compound	symmetry	theory	remark	result
PrMn₂Ge₂	I4/mmm	mBEEF	other calculations of this phase find no net moment	total magnetization 8.76 μB per formula unit
LiLaBi	P6₃/mmc	r2SCAN+rVV10	-	magnetic moment 0.00 μB/formula unit
NaMnAsO₄	Pnma	r2SCAN+U	-	net magnetic moment 0.00 μB/formula unit
Li₆Cu₈ZnMo₁₂O₄₈	P1	r2SCAN	the magnetic order is undecided	total spin moment per formula unit 0.00 μB
Sc₂Zr₆In	P-6m2	r2SCAN	-	net magnetic moment 0.00 μB per formula unit
Rb₇PaTa₆O₂₁	R3	r2SCAN	-	magnetic moment per formula unit 0.00 μB
LiCa₂Co₃O₆	Fmmm	PBE+U	-	net magnetic moment 0.00 μB per formula unit
Cs₂AgIrF₆	Fm-3m	r2SCAN	-	net moment m per formula unit 0.00 μB